Simulation summary

Y2OS2 (space group P21/c) was studied in r2SCAN meta-GGA, where its mean Y Bader volume equals 13.8 Å3, its mean O Bader volume equals 13.4 Å3 and its mean S Bader volume equals 27.8 Å3.
Within r2SCAN meta-GGA, silver bismuth sulfide (space group R3̄m) is found to have a magnetic moment of 0.00 μB/atom.